orthorhombic Ta2NbIr3Al3 [Amm2, #38] by optB88-vdW => density of states N(E) averaged over approximately E_F ± 0.2 eV 0.423 states/eV per atom